First-principles data

| crystal | space group | system | functional | result |
|---|---|---|---|---|
| Ti₂VSi₃ | Amm2 | (100) plane strained biaxially by -0.8% | PET-OMat-S (machine-learned potential) | lowest optical phonon at the zone centre (negative if imaginary) 153.2 cm⁻¹ |
| 15R-silicon carbide | - | -1.6% strain applied along the [112̄0] axis | Tersoff (force field) | lowest optical phonon at the zone centre (negative if imaginary) 177.7 cm⁻¹ |
| La₃ZnIn₂ | P4/mmm | - | HSE06 | lowest optical phonon at the zone centre (negative if imaginary) 60.69 cm⁻¹ |
| KSrRhH6 | F-43m | - | r2SCAN+D3(BJ)-ATM | lowest optical phonon at the zone centre (negative if imaginary) 124.6 cm⁻¹; mean electronic relative permittivity 3.424; long-wavelength refractive index (mean over directions) 1.850; birefringence (extraordinary less ordinary index) 0.000 |